Simulation summary

compound	symmetry	system	theory	result
MgB2GeN4	I-42m, No. 121	at 8 GPa	GGA-PBEsol	lowest optical phonon at the zone centre (negative if imaginary) 320.4 cm⁻¹; mean electronic relative permittivity 5.312; long-wavelength refractive index (mean over directions) 2.305; birefringence (extraordinary less ordinary index) 0.098
LuInSe2	R3m, No. 160	+1% isotropic strain within the (0001) plane	PET-MAD-S 1.6 (machine-learned potential)	lowest optical phonon at the zone centre (negative if imaginary) 41.71 cm⁻¹
Zn4STe3	Pmm2	-	r2SCAN meta-GGA	lowest optical phonon at the zone centre (negative if imaginary) 51.82 cm⁻¹; mean lattice thermal conductivity at 300 K 9.208 W/(m K); mean lattice thermal conductivity at 300 K with a single isotope of each element 9.519 W/(m K)
TiNiPd2	P4/mmm, No. 123	at 9 GPa	EAM (force field)	lowest optical phonon at the zone centre (negative if imaginary) 137.6 cm⁻¹
LiSeAsS	Pm, No. 6	-	vdW-DF2	lowest optical phonon at the zone centre (negative if imaginary) 97.48 cm⁻¹
BeHgGeS4	I-4, No. 82	cell parameters taken from BeHgGeSe4	HISS	lowest optical phonon at the zone centre (negative if imaginary) 47.83 cm⁻¹
NbRhIr2	P4/mmm, No. 123	-	r2SCAN meta-GGA	lowest optical phonon at the zone centre (negative if imaginary) 136.1 cm⁻¹; resistivity from phonons at 300 K (in the basal plane) 7.859 μΩ cm; resistivity from phonons at 300 K (along c) 8.328 μΩ cm; electron-phonon coupling constant λ 0.236; electrons' mean free path at 300 K 17.25 nm
AuGeAs2	C2/m, No. 12	-0.75% isotropic strain within the (010) plane	r2SCAN meta-GGA	lowest optical phonon at the zone centre (negative if imaginary) 54.60 cm⁻¹
AuCuAl2Te4	I-42m, No. 121	-	PET-OMAD-S+D3(BJ) (machine-learned potential)	lowest optical phonon at the zone centre (negative if imaginary) 19.21 cm⁻¹
Y3In3ZrTe8	R-3m, No. 166	-	r2SCAN meta-GGA	lowest optical phonon at the zone centre (negative if imaginary) 34.87 cm⁻¹
AlSnTe3	P-31m, No. 162	-	optPBE-vdW	lowest optical phonon at the zone centre (negative if imaginary) 21.38 cm⁻¹
MgScPdIn	F-43m, No. 216	-	GGA-PBEsol	lowest optical phonon at the zone centre (negative if imaginary) 71.86 cm⁻¹; electron-phonon coupling constant λ 0.615; electrons' mean free path at 300 K 4.550 nm
NbAu	P21/m, No. 11	-	r2SCAN meta-GGA	lowest optical phonon at the zone centre (negative if imaginary) 49.36 cm⁻¹
HgZn7S8	P3m1	-	Stillinger-Weber (force field)	lowest optical phonon at the zone centre (negative if imaginary) 25.78 cm⁻¹
F	Cmce	at 1 GPa	PBEsol+D3(BJ)	lowest optical phonon at the zone centre (negative if imaginary) 59.89 cm⁻¹
W3Mo2N5	Cm	-	PET-OMat-S (machine-learned potential)	lowest optical phonon at the zone centre (negative if imaginary) 110.7 cm⁻¹
Cd2Zn4SeTe5	P3m1	-	r2SCAN meta-GGA	lowest optical phonon at the zone centre (negative if imaginary) 21.75 cm⁻¹; mean lattice thermal conductivity at 300 K 3.169 W/(m K); lattice thermal conductivity across the c axis at 300 K 3.438 W/(m K); mean lattice thermal conductivity at 300 K with a single isotope of each element 3.217 W/(m K)
Ru3Mo3Al2	R32, No. 155	-	PET-OMAD-S (machine-learned potential)	lowest optical phonon at the zone centre (negative if imaginary) 105.9 cm⁻¹
BaPtGa	P-6m2, No. 187	-	BLYP	lowest optical phonon at the zone centre (negative if imaginary) 52.39 cm⁻¹
CH2N4	P1, No. 1	at 4 GPa	rVV10	lowest optical phonon at the zone centre (negative if imaginary) 145.3 cm⁻¹
Co3Si	P63/mmc	+2.4% uniaxial strain along [0001], other dimensions held	GFN1-xTB (tight binding)	lowest optical phonon at the zone centre (negative if imaginary) 108.5 cm⁻¹
Cd4SSe3	Pm	-0.8% biaxial strain in the (001) plane	GGA-PBEsol	lowest optical phonon at the zone centre (negative if imaginary) 32.22 cm⁻¹
C15 NbCr2	-	+0.5% isotropic strain within the (001) plane	MACE-MPA-0 (machine-learned potential)	lowest optical phonon at the zone centre (negative if imaginary) 144.8 cm⁻¹
Pt3PdNi4	Pmm2	-	EAM (force field)	lowest optical phonon at the zone centre (negative if imaginary) 41.15 cm⁻¹
Sr2ZrHfO6	P21/c, No. 14	-	SevenNet-0 (machine-learned potential)	lowest optical phonon at the zone centre (negative if imaginary) 84.48 cm⁻¹
Ni2Si3	P63/mmc, No. 194	-	GGA-PBEsol	lowest optical phonon at the zone centre (negative if imaginary) 102.2 cm⁻¹
Ba2STe	R-3m	-	GGA-PBEsol	lowest optical phonon at the zone centre (negative if imaginary) 71.71 cm⁻¹; mean lattice thermal conductivity at 300 K 2.886 W/(m K); lattice thermal conductivity across the c axis at 300 K 2.660 W/(m K); lattice thermal conductivity along the c axis at 300 K 3.340 W/(m K); mean lattice thermal conductivity at 300 K with a single isotope of each element 2.913 W/(m K)
Ta3NbW2Ru2	Pmm2, No. 25	-	PET-OMat-S (machine-learned potential)	lowest optical phonon at the zone centre (negative if imaginary) 103.5 cm⁻¹
InGa4As5	R3m, No. 160	-	GFN1-xTB (tight binding)	lowest optical phonon at the zone centre (negative if imaginary) 22.78 cm⁻¹
In3Ga2AlAs6	P-4m2, No. 115	-	PET-OMat-S (machine-learned potential)	lowest optical phonon at the zone centre (negative if imaginary) 41.19 cm⁻¹; mean lattice thermal conductivity at 300 K 14.29 W/(m K); lattice thermal conductivity across the c axis at 300 K 16.07 W/(m K); lattice thermal conductivity along the c axis at 300 K 10.73 W/(m K); mean lattice thermal conductivity at 300 K with a single isotope of each element 14.34 W/(m K)
Sn4GeTe5	I4, No. 79	-	DFT-LDA	lowest optical phonon at the zone centre (negative if imaginary) 14.24 cm⁻¹
barium monoferrite (BaFe2S4)	I4/m	-	SevenNet-l3i5 (machine-learned potential)	lowest optical phonon at the zone centre (negative if imaginary) 50.71 cm⁻¹